{"formula": "AuCa₂Ge₂", "sg": "C2/m", "xc": "DFT (r2SCAN)", "unit cell volume [Å³]": 452.6, "number of atoms in the cell": 20, "volume per atom [Å³]": 22.63}
{"formula": "PbCo₂P₂", "sg": "I4/mmm", "xc": "DFT (r2SCAN)", "unit cell volume (Z = 2) [Å³]": 165.2, "volume per atom [Å³]": 16.52}
{"formula": "Ti2FeCu", "sg": "Fm-3m", "xc": "DFT (r2SCAN)", "volume of the conventional unit cell [Å³]": 222.1, "number of atoms in the cell": 16, "volume per atom [Å³]": 13.88}
{"formula": "marcasite-type OsP₂", "xc": "PET-OMAD-S (machine-learned potential)", "cell volume V (Z = 2) [Å³]": 87.52, "volume per atom [Å³]": 14.59}